{"compound": "CuAlCr4S8", "space_group": "F-43m", "method": "r2SCAN", "theoretical bandgap energy [eV]": 1.3}
{"compound": "CsCl-type cesium iodide", "space_group": "Pm-3m, cubic", "method": "B3LYP", "theoretical bandgap energy [eV]": 4.8, "lab value": "band gap = 6.1 eV (CsCl type)"}
{"compound": "K4SeSO6", "space_group": "P3m1, trigonal", "method": "HSE06", "theoretical bandgap energy [eV]": 5.8}
{"compound": "BaZr0.75Bi0.25O3", "space_group": "Pm-3m", "system": "random alloy", "method": "HSE06", "theoretical bandgap energy [eV]": 1.4}
{"compound": "Sb2AsS2", "space_group": "C2/m", "method": "LDA", "remark": "doubtful: the gap is so narrow that the bands may be crossed or inverted", "theoretical bandgap energy [eV]": 0.1}
{"compound": "BaGe2P2", "space_group": "P4_2mc, tetragonal", "method": "GW (G0W0 from r²SCAN)", "theoretical bandgap energy [eV]": 1.3}
{"compound": "Sr2Zr2Sb2OF2", "space_group": "I4/mmm, tetragonal", "method": "HSE06", "theoretical bandgap energy [eV]": 0.0}
{"compound": "Nb2Si", "space_group": "I4/mcm", "system": "(101) surface, 3.9 Å film", "method": "r2SCAN", "theoretical bandgap energy [eV]": 0.0}
{"compound": "YAg2GaSi", "space_group": "Cmcm, orthorhombic", "method": "HSE06", "theoretical bandgap energy [eV]": 0.0}
{"compound": "CsYSe4", "space_group": "P4/nbm", "method": "HSE06", "theoretical bandgap energy [eV]": 1.3}
{"compound": "nitrous oxide", "space_group": "Pnma, orthorhombic", "system": "shear strain of +1.12% between the [001] and [100] directions", "method": "HSE06+D3", "theoretical bandgap energy [eV]": 7.6}
{"compound": "C2Cl4N3P", "space_group": "Cmcm, orthorhombic", "system": "-0.5% (001) biaxial strain", "method": "M06-2X", "theoretical bandgap energy [eV]": 7.5}